Simulation summary

Crystal	Space group	System	Functional	Result
rhombohedral TlPrS2	#166	-	PBEsol+SOC	magnetic moment per atom 0.5 Bohr magnetons per atom
orthorhombic Hg2ZnS3	#36	temperature: 300 K	r2SCAN	ω at 50% κph accumulation 19 1/cm; ω at 90% κph accumulation 101 1/cm
monoclinic Bi4Sb2S9	#15	(1 1 -2) surface plane, top layer 3 S, then 3 S and Bi4Sb2, from the bulk band edges	r²SCAN+rVV10	surface EA 3.8 eV
Ba3Pt4Zn7	C2/m	-	r2SCAN	formation enthalpy -0.6 eV per atom